DFT results

Compound, Space group, Method, Result
alpha-dilanthanum trisulfide, -, vdW-DF-cx, volume of the unit cell 485.8 Å³; number of atoms in the cell 20
SrCd15O16, Im-3m, HSE06, volume of the unit cell (64 atoms) 848.0 Å³
NaYRuH6, "F-43m, #216", revTPSS, volume of the unit cell (Z = 4) 337.4 Å³
ZrSn2, "Fddd, #70", vdW-DF-cx, volume of the unit cell 535.2 Å³; number of formula units Z 8
diboron trioxide (B2O3), "C2, #5", r²SCAN, volume of the unit cell 500.0 Å³; number of formula units Z 8
InPBr, "P-3m1, #164", r²SCAN+rVV10, volume of the unit cell (6 atoms) 179.2 Å³
CdMg3S4, Cm, GGA-PBEsol, volume of the unit cell 369.2 Å³; number of atoms in the cell 16; volume per atom 23.08 Å³
Fe2Ni9Si, "P4/mmm, #123", r²SCAN, volume of the unit cell 128.6 Å³; number of atoms in the cell 12
ScPd3In2, "P4/mmm, #123", r²SCAN, volume of the unit cell 105.5 Å³; number of formula units Z 1; volume per atom 17.59 Å³
Mg2Cd5STe6, "R3m, #160", GGA-PBEsol, "volume of the unit cell (hexagonal axes, 42 atoms) 1361 Å³"
Na8Hf(SO4)6, P-3, r²SCAN+rVV10, volume of the unit cell 539.4 Å³; number of formula units Z 1; volume per atom 13.83 Å³
Sr4Se3O, Pm-3m, PET-OMAD-S (machine-learned potential), volume of the unit cell 217.3 Å³; number of atoms in the cell 8; volume per atom 27.16 Å³
CaPtO3, "R-3, #148", r²SCAN+rVV10, "volume of the unit cell (hexagonal axes, Z = 6) 378.3 Å³; volume per atom 12.61 Å³"
Fr2CuMoCl6, "Fm-3m, #225", r²SCAN+U+rVV10, volume of the unit cell 1039 Å³; number of formula units Z 4
HfZrN2O, "I4mm, #107", GGA-PBEsol, volume of the unit cell 173.7 Å³; number of formula units Z 2
Sc2InAlN4, R3m, PET-OMat-S (machine-learned potential), volume of the unit cell (hexagonal axes) 267.1 Å³; number of formula units Z 3